Calculated properties

## ZrIn2Ga in I4/mmm, tetragonal, (100) surface plane, film thickness 8.2 Å
r²SCAN+SOC results
remark: doubtful: it includes the strain energy of another functional's geometry
surface energy per unit area: 1.4 J m⁻²

## β-tungsten diphosphide
r2SCAN meta-GGA results
electronic density of states N(E_F) with SO coupling: 0.18 per eV per atom
cohesive energy with SOC: 5.17 eV per atom

## NbCoIrSi2 in I-4m2, tetragonal
HSE12 results
remark: doubtful: the cells may be in different spin or electronic states, so their differences needn't come from the stated change
lowest optical phonon frequency at Γ (imaginary shown as negative): 99.03 cm^-1

## CrFe3 in Pmmn, orthorhombic
r2SCAN meta-GGA results
electronic density of states near the Fermi level (within about 0.2 eV): 1.289 states/eV per atom
Voigt–Reuss–Hill shear modulus: 162.3 GPa
Hill-averaged Young's modulus: 414.6 GPa
Poisson's ratio (Hill): 0.277
longitudinal wave velocity of the polycrystalline aggregate: 7.684 km/s
v_t (polycrystal): 4.268 km/s